Computed values

[DFT (PBEsol)] tetragonal RaFAt [P4/nmm]: polycrystalline shear modulus in the Voigt-Reuss-Hill approximation = 14.31 GPa, polycrystalline Young's modulus (Hill) = 36.92 GPa, C11 = 52.74 GPa, C12 = 22.67 GPa, C13 = 24.00 GPa
[hybrid DFT (HSE06)] cubic NiAgAl₂ [Fm3̄m]: D(E) averaged from about 0.2 eV below to about 0.2 eV above EF = 0.173 states/eV per atom, ⟨vF⟩ = 14.38 10⁵ m/s, polycrystalline shear modulus in the Voigt-Reuss-Hill approximation = 44.03 GPa, polycrystalline Young's modulus (Hill) = 119.2 GPa, C11 = 162.6 GPa, C12 = 122.8 GPa